rhombohedral AlGaIn2N4 [R3m] by GGA-PBEsol → cell volume (hexagonal axes) 315.7 Å³, number of formula units Z 3, volume per atom 13.16 Å³
Na3VB6O13 [P212121] by r²SCAN → cell volume (Z = 4) 968.8 Å³, volume per atom 10.53 Å³
rhombohedral Ta2Nb3V2C7 [R3m] by r²SCAN → cell volume (hexagonal axes) 445.0 Å³, number of atoms in the cell 42
hexagonal Mo3K2As3 [P-6m2] by r²SCAN+rVV10 → cell volume 389.6 Å³, number of formula units Z 2
1T-CoTe2 by GGA-PBEsol → cell volume 64.66 Å³, number of formula units Z 1, volume per atom 21.55 Å³
monoclinic TaYN2O [P2_1/c] by GGA-PBEsol → cell volume 245.4 Å³, number of formula units Z 4
trigonal SrCs2SiO4 [P-3m1] by MACE-MPA-0 (machine-learned potential) → cell volume (Z = 1) 147.4 Å³
orthorhombic Ta6TlS4 [Pmc2_1] by r²SCAN → cell volume 466.0 Å³, number of atoms in the cell 22
monoclinic BAl3P2Sb2 [Cm] by r²SCAN → cell volume (Z = 2) 353.1 Å³
SiSe2 [Ibam] by DFT-LDA → cell volume (12 atoms) 316.0 Å³
tetragonal Al3Pt2Nb [P4/mmm] by PET-OMat-S (machine-learned potential) → cell volume (Z = 1) 92.57 Å³
rhombohedral Cd2BaLi2Ge2 [R-3m] by GGA-PBEsol → cell volume (hexagonal axes, 21 atoms) 463.1 Å³
rhombohedral AlGa3PSb3 [R3m] by HSE → cell volume (hexagonal axes, 24 atoms) 643.9 Å³
triclinic SeS7 [P1] by rev-vdW-DF2 → cell volume (Z = 1) 197.7 Å³, volume per atom 24.72 Å³
monoclinic GeSiO4 [C2/m] by r²SCAN → cell volume 226.2 Å³, number of atoms in the cell 24
cubic SnTiMg4O8 [F-43m] by GGA-PBEsol → cell volume (56 atoms) 610.5 Å³, volume per atom 10.90 Å³